First-principles data

PBE run on TiCu2Al in P4/mmm finished: volume of the unit cell (4 atoms) = 56.30 Å³
vdW-DF-cx run on MgZn3S4 in P3m1 finished: cell volume = 167.0 Å³, number of formula units Z = 1